Computed values

PBEsol with its own U and V predicts that Pb₂V₂O₁₁Se₂ [P1̄] (on the r2SCAN structure) has a calculated band gap E_g of 3.3 eV. Measurements on Pb2V2O11Se2 (triclinic) find a band gap of 2.39 eV.

HSE06 hybrid DFT gives VNb2 [P-3m1] a calculated band gap E_g of 0.0 eV.

G0W0 with spin-orbit coupling gives anti-Ruddlesden-Popper Sr₄Sb₂O [I4/mmm] a calculated band gap E_g of 1.9 eV.

HSE06 hybrid DFT predicts that YGdAsI₂ [P3m1] has a calculated band gap E_g of 0.0 eV.

HSE06 hybrid DFT gives AlCu₂Ta [P4mm] a calculated band gap E_g of 0.0 eV.

HSE06 hybrid DFT gives PtRh₂Hf₃ [P4/mmm] a calculated band gap E_g of 0.0 eV.

r2SCAN0 gives Zr₇MnBa₈O₂₄ [Pm3̄m] a calculated band gap E_g of 4.3 eV.

HISS gives NiTiGe [Pnma] (-1.5% biaxial strain in the (001) plane) (remark: doubtful: the cell isn't fully relaxed) a calculated band gap E_g of 0.0 eV.

r2SCAN meta-GGA gives AlGa₁₂Y₃ [P4/mmm] a calculated band gap E_g of 0.0 eV.

r2SCAN meta-GGA gives Ga₂Cr [P4/mmm] a calculated band gap E_g of 0.0 eV.

HSE06 hybrid DFT gives a (110)-oriented surface of Ni₂Ti₂GeSi [Pmc2₁] (9.7 Å film) a calculated band gap E_g of 0.0 eV.

HSE06 hybrid DFT gives a random alloy of Cd0.371Mg0.629Te [F-43m] a calculated band gap E_g of 2.6 eV.

HSE06 hybrid DFT gives WMnLi₄O₆ [C2] a calculated band gap E_g of 2.7 eV.

r2SCAN+rVV10 predicts that KTe₆ [C2/c] has a calculated band gap E_g of 0.0 eV.

HISS predicts that Lu4Ti2MgZnN2 [I4/mmm] (on the lattice of Sc4Ti2MgZnN2) has a calculated band gap E_g of 0.0 eV.

HSE06 hybrid DFT gives Al₂NP [Pmc2₁] (at 8 GPa) a calculated band gap E_g of 1.5 eV.

r2SCAN meta-GGA gives Sc₂ZnGeO₆ [R3] a calculated band gap E_g of 4.1 eV.

v2-sregTM gives VSe [P6₃/mmc] (remark: not the ground state) a calculated band gap E_g of 0.0 eV.

rev-vdW-DF2 gives Pt₂HfSe₅Te [P3m1] (-2.4% biaxial strain in the (0001) plane) a calculated band gap E_g of 0.2 eV.

HSE06 hybrid DFT gives AuNa₂P [Cmcm] a calculated band gap E_g of 0.8 eV.

HSE12s gives K₂RbCs₃As₂ [P3m1] a calculated band gap E_g of 0.5 eV.

r2SCAN meta-GGA predicts that Cs2HfF4Br2 [C2/m] (+1% biaxial strain in the (001) plane) has a calculated band gap E_g of 5.6 eV.

r2SCAN meta-GGA predicts that Ga₃Zn₆Ba₂ [P6̄2m] has a calculated band gap E_g of 0.0 eV.

PBEsol+SOC predicts that TiHfFeLiO₆ [R3] has a calculated band gap E_g of 0.8 eV.

r2SCAN+rVV10 predicts that a (101̄1)-oriented surface of Cr₆ZrGe₆ [P6/mmm] (3.8 Å film) has a calculated band gap E_g of 0.0 eV.

DD-r2SCANH gives Mg₂H₂O₃ [P3̄m1] (-2% uniaxial strain along [11-20]) a calculated band gap E_g of 8.1 eV.

HSE06 hybrid DFT predicts that KTP-type KGeO₅P has a calculated band gap E_g of 5.6 eV.

HSE06 hybrid DFT gives a substitutionally disordered alloy of Mg₀.₈₇₅Cr₀.₁₂₅S [Fm3̄m] a calculated band gap E_g of 2.1 eV.

r2SCAN meta-GGA predicts that Y4PtZn3 [P4/mmm] has a calculated band gap E_g of 0.0 eV.

r2SCAN meta-GGA predicts that SnSeTe [C2/m] (+1% biaxial strain in the (100) plane, other dimensions held) has a calculated band gap E_g of 0.0 eV.

r2SCAN-L gives PbBrI [P6̄2m] a calculated band gap E_g of 2.0 eV.

r2SCAN meta-GGA gives Co₂NbSc [P4/mmm] a calculated band gap E_g of 0.0 eV.